{"formula": "HfTiSr2O6", "sg": "P4/mmm, No. 123", "xc": "DFT (PBE)", "cell volume [Å³]": 132.3, "number of atoms in the cell": 10}